- Co2 Hf2 Si1 (Cmmm): DFT (r2SCAN) theoretical energy band gap 0.0 eV
- Ag1 F6 Li1 Pb1 (P312): r2SCAN+SOC theoretical energy band gap 0.8 eV
- Ag2 Cd1 S2 Se2 Sn1 (C2): DFT (r2SCAN) theoretical energy band gap 0.6 eV
- Fe-I boracite (R3c): hybrid DFT (HSE06) theoretical energy band gap 4.1 eV
- Ag4 Al2 La1 (I4/mmm): BEEF-vdW theoretical energy band gap 0.0 eV
- La2Se2S (Ibam): hybrid DFT (HSE06) theoretical energy band gap 1.0 eV
- Ba2 Ca1 O8 V2 (R-3m), in the Ba<sub>2</sub>SrV<sub>2</sub>O<sub>8</sub> lattice: DD-r2SCANH theoretical energy band gap 6.8 eV
- O3 Si1 Yb1 (Pm-3m): hybrid DFT (HSE06) theoretical energy band gap 1.6 eV